crystal, theory, remark, p [GPa]
amorphous C80Si20 at 3.101 g/cm³, r2SCAN+rVV10, a learned potential made the glass; the glass is under strong stress, 11.2
"amorphous B0.132C0.868:H (9 at.% H, 2.801 g/cc)", r2SCAN+rVV10, a learned potential made the glass; the glass is under strong stress, 10.2